the calcium zinc oxide CaZnO<sub>2</sub> (space group Pna2<sub>1</sub>, #33) was studied in r²SCAN with spin–orbit coupling, where its hole-band spin splitting equals 0.00 meV and its energy separation of the spin-split conduction bands equals 0.00 meV. Within r2SCAN, HfNbMn intermetallic (space group Imma, #74) is found to have a DOS at E<sub>F</sub> of 0.60 per eV per atom.